Computed values

1. Mg2Ga2Te5 in P-3m1, bands: hse06, direction: fastest, kelvin: 300, field: 100, length: 50: ensemble Monte Carlo (on r2SCAN's valleys corrected by HSE06) peak electron drift velocity 1.34 10⁷ cm/s, field strength at which the electron drift velocity rises to 90% of its maximum 19 kV/cm, field E_peak of maximum electron drift velocity 26 kV/cm, electron velocity roll-off from the peak field E_p to 2E_p 23 %, v_drift (electrons, F = 100 kV/cm) 0.82 10⁷ cm/s, mean electron energy ⟨E⟩ (F = 100 kV/cm) 0.481 eV
2. wurtzite ZnSe in P63mc, bands: hse06, direction: fastest, kelvin: 300, field: 100, length: 50: ensemble Monte Carlo (on r2SCAN's valleys corrected by HSE06) peak electron drift velocity 1.81 10⁷ cm/s, field strength at which the electron drift velocity rises to 90% of its maximum 22 kV/cm, field E_peak of maximum electron drift velocity 29 kV/cm, electron velocity roll-off from the peak field E_p to 2E_p 33 %, v_drift (electrons, F = 100 kV/cm) 0.86 10⁷ cm/s, mean electron energy ⟨E⟩ (F = 100 kV/cm) 1.122 eV